Simulation summary

ordered Sn0.3Si0.7 in I-4m2 | GFN1-xTB (tight binding) | volume 24.9 Å³/atom